First-principles data

The (20-1) surface of WAs2 (C2/m) was studied in r2SCAN, where its surface energy equals 0.57 J/m^2. K3Sc2NpTe6 (C2/m) was studied in r2SCAN+rVV10, where its V/N equals 33.6 Å³/atom. Within r2SCAN+rVV10, KCdSeF (P63mc) is found to have a K 3p PDOS per atom integrated over occupied states of 6.0, an occupied K 3p band centre relative to the VBM of -12.32 eV, a Cd 4d PDOS per atom integrated over occupied states of 10, an occupied Cd 4d band centre relative to the VBM of -7.49 eV, a Se 4p PDOS per atom integrated over occupied states of 5.2 and an occupied Se 4p band centre relative to the VBM of -1.42 eV. Within r2SCAN+rVV10 with HSE06 band edges, C2/c Pd<sub>5</sub>B<sub>2</sub>(201) on top of P4<sub>2</sub>/mnm SnO<sub>2</sub>(101), coincidence cell 4 (remark: this method failed a lab check: a barrier's change between two metals on one substrate) is found to have an n-type Schottky barrier of -0.101 eV and a p-type Schottky barrier of 2.95 eV.